Calculated properties

Within HSE, S vacancy in MgCd3S4 (P-43m) is found to have a transition level above valence band (+2/0) of 1.50 eV and a transition level below conduction band (+2/0) of 1.19 eV.

Within HSE, the point defect Au_i in TiO2 glass (mean value for the sites sampled) (remark: this method failed its lab check; a learned potential made the glass) is found to have a transition level above valence band (+3/+2) of 2.07 eV, a transition level below conduction band (+3/+2) of 2.17 eV, a transition level above valence band (+2/+1) of 1.75 eV, a transition level below conduction band (+2/+1) of 2.49 eV, a transition level above valence band (+3/+1) of 1.91 eV and a transition level below conduction band (+3/+1) of 2.33 eV.

Within HSE, Mo vacancy in Al2MoO6 (P42/mnm) is found to have a transition level above valence band (-2/-3) of 2.16 eV and a transition level below conduction band (-2/-3) of 0.05 eV.

The point defect H_i in BaTiO3 (barium titanium oxide) (C222_1, #20) was studied in r2SCAN with HSE06 band edges (remark: further charges may be stable), where its transition level above valence band (+1/0) equals 3.51 eV and its transition level below conduction band (+1/0) equals 0.09 eV.

The point defect Mo_As in α-aluminium arsenate was studied in HSE, where its transition level above valence band (+1/0) equals 4.17 eV and its transition level below conduction band (+1/0) equals 2.12 eV.

Sc on Hf's site in HfI4 (C2/c) was studied in DD-RSH-CAM (remark: further charges may be stable), where its transition level above valence band (+1/0) equals 0.62 eV, its transition level below conduction band (+1/0) equals 2.96 eV, its transition level above valence band (0/-1) equals 1.18 eV and its transition level below conduction band (0/-1) equals 2.40 eV.

The point defect H_i in BaMg5As4 (P-3m1, #164) was studied in HSE, where its transition level above valence band (+1/-1) equals 0.58 eV and its transition level below conduction band (+1/-1) equals 0.80 eV.

Within r2SCAN with HSE06 band edges, S vacancy in HgBeS2 (Pna21) (site 4a at 0.11 0.16 0.6) (remark: further charges may be stable) is found to have a transition level above valence band (+2/0) of 1.07 eV, a transition level below conduction band (+2/0) of 1.51 eV, a transition level above valence band (0/-2) of 2.46 eV and a transition level below conduction band (0/-2) of 0.12 eV.